Calculated properties

| Formula | Space group | Theory | Remark | Result |
|---|---|---|---|---|
| a-Te₀.₄₃As₀.₃₂Si₀.₂₅ | - | r2SCAN+rVV10 | a learned potential made the glass | lattice vibrational entropy at room temperature 4.70 k_B per atom; zero-point energy 31.4 meV/atom |
| HfTiN | Cmmm | PBEsol+DMFT | - | Sommerfeld constant 3.840 mJ/(mol K²) |